Simulation summary

BaMnFeP2 (I-4m2) by r2SCAN+rVV10 (remark: doubtful) → spin polarization near the Fermi level 11.06 %
Fe7Ni (Fm-3m) by r2SCAN+rVV10 (remark: not the ground state) → spin polarization near the Fermi level -73.32 %, highest spin moment of any atom 2.909 Bohr magnetons
MnCu3Al6(11-20) (P3m1), 8.2 Å film by DFT-HSE06 (remark: doubtful) → spin polarization near the Fermi level -28.56 %
MnAl (P4/mmm), at 15 GPa by rVV10 → spin polarization near the Fermi level -82.88 %, highest spin moment of any atom 1.748 Bohr magnetons [measured: MnAl (τ, P4/mmm) at ambient pressure: ordered moment 1.94 μB (for Mn)]